Calculated properties

Bi$_2$MgF$_{12}$ in P$\bar{1}$ by r²SCAN+rVV10 -> mean Bader basin volume (Bi) 11.6 Å³, mean Bader basin volume (Mg) 4.5 Å³, mean Bader basin volume (F) 14.2 Å³
Nb$_2$Co$_3$Ir$_3$ in Amm2 by r²SCAN -> largest spin moment within a sphere 1.48 μB